ZrSn2CuN (P4/mmm)
functional: DFT (r2SCAN)
unit cell volume: 93.33 Å³
number of atoms in the cell: 5
volume per atom: 18.67 Å³

monoclinic CoRu8 (C2/m)
functional: DFT (r2SCAN)
unit cell volume: 238.3 Å³
number of formula units Z: 2